Q: What does r²SCAN give for BaPtP (P2₁3, no. 198)?
A: The plasma frequency is 1.67 eV, the rms Fermi velocity is 2.93 ×10⁵ m/s and the resistivity times mean free path is 55.5 ×10⁻¹⁶ Ω m².

Task: estimate the r²SCAN result for Mg₃Pt (P6₃/mmc, no. 194).
Answer: bulk modulus 77 GPa

Q: What does r2SCAN+rVV10 give for Rb₃KAg₂P₂ (Pm, no. 6)?
A: The electrons per atom (filled shells, P 3p) is 4.6 and the band centre from the valence band top (filled shells, P 3p) is -1.08 eV.

Q: What does r2SCAN+rVV10 give for SRO(100) (Pnma)/calcium fluoride (110) (Fm3̄m) (remark: this method failed a lab check: work of separation)?
A: The work of separation is 1.11 J/m².

Task: estimate the r²SCAN result for Nb₂CrRu (P4/mmm, no. 123).
Answer: absorption of a small sphere in water (400 to 700 nm) 9.0 μm²/μm³ and absorption of a small sphere in water (700 to 1350 nm) 2.6 μm²/μm³

Task: estimate the r2SCAN shifted to the HSE06 gap result for RaTaF₇ (P2₁/m, no. 11).
Answer: refractive index at long wavelengths 1.55, electronic permittivity 2.41, refractive index at 589 nm 1.56, birefringence at long wavelengths 0.012, birefringence at 589 nm 0.012 and Abbe number 82

Task: estimate the r2SCAN+rVV10 result for a film of vanadium(110) on Ga-ended Ti₂GaC(0001).
Answer: work of separation 4.11 J/m², work of adhesion (at most twice the metal's surface energy) 4.11 J/m², contact angle 66.0 degrees and spacing 2.14 Å

Q: What does r²SCAN give for CrNi₂Cu (P4/mmm, no. 123)?
A: The shear modulus is 91.8 GPa, the Young's modulus is 235 GPa, the Poisson ratio is 0.28, the density is 8.62 g/cm³, the hydrostatic bulk modulus is 178 GPa and the universal anisotropy index is 1.1.

Task: estimate the r2SCAN+U result for BaCoV2O8 (P-3).
Answer: bulk modulus 46 GPa

Task: estimate the r²SCAN result for Hf4C2BiTe (P-6m2).
Answer: states at the Fermi level per eV per atom of its element (Hf 5d) 0.38, states at the Fermi level per eV per atom of its element (C 2p) 0.064, states at the Fermi level per eV per atom of its element (Bi 6s) 0.017, states at the Fermi level per eV per atom of its element (Bi 6p) 0.65, states at the Fermi level per eV per atom of its element (Te 5s) 0.006 and states at the Fermi level per eV per atom of its element (Te 5p) 0.050

Task: estimate the HSE result for MgCu5 (Cmmm).
Answer: energy of formation -0.04 eV per atom

Task: estimate the r²SCAN result for Cu₉Al₂Ge (P4/mmm, no. 123).
Answer: bulk modulus 150 GPa

Q: What does r²SCAN give for CaAgHgScO4 (P2/m)?
A: The bulk modulus is 108 GPa.

Q: What does r²SCAN give for BaCuZn (P63/mmc)?
A: The reflectance (450 nm) is 54 %, the reflectance (550 nm) is 64 %, the reflectance (633 nm) is 70 % and the reflectance (650 nm) is 70 %.

Q: What does r2SCAN+rVV10 give for C₁₃H₁₄N₂O₃S (P1̄, no. 2)?
A: The energy above hull is 189 meV/atom, the cohesive energy is 4.90 eV/atom and the density is 1.54 g/cm³.

Q: What does HSE give for KAuO2 (C2/m)?
A: The calculated smallest direct gap is 3.572 eV.